First-principles data

r2SCAN gives monoclinic Li4CrU3S8 (C2/m) a magnetic moment per formula unit of 12.0 μB. r2SCAN+U gives triclinic K4Ni3O6 (P1) a magnetic moment per formula unit of 0.00 μB. r2SCAN gives filled skutterudite YbFe4P12 a magnetic moment per formula unit of 1.62 μB. PBE gives hexagonal CsRh3Pb5 (P6/mmm) a magnetic moment per formula unit of 0.00 μB. HISS predicts that hexagonal Mn2CSb (P6_3/mmc) (remark: doubtful: it relaxed to a cell whose proportions differ from the given one's by over 8%; another spin order may be lower) has a magnetic moment per formula unit of 8.78 μB. r2SCAN+rVV10 predicts that tetragonal Li4HgCdSn2S8 (P-4) has a magnetic moment per formula unit of 0.00 μB. r2SCAN gives tetragonal Ca2AcP2 (I4/mmm) a magnetic moment per formula unit of 0.00 μB. MS2 gives HfMo2 (Fd-3m) a magnetic moment per formula unit of 0.00 μB. r2SCAN predicts that trigonal TiVCP (P-3m1) has a magnetic moment per formula unit of 0.00 μB. WC predicts that tetragonal Fe7InN2 (P4/mmm) (remark: another spin order may be lower) has a magnetic moment per formula unit of 12.53 μB. r2SCAN gives Sc3MnC4 (Immm) a magnetic moment per formula unit of 0.00 μB. r2SCAN+rVV10 gives cubic potassium antimonide a magnetic moment per formula unit of 0.00 μB.